DFT results

Rb3As2Cl9 in P-3m1, #164 was studied in r2SCAN+rVV10, where its unit cell volume equals 386.5 Å³ and its number of formula units Z equals 1.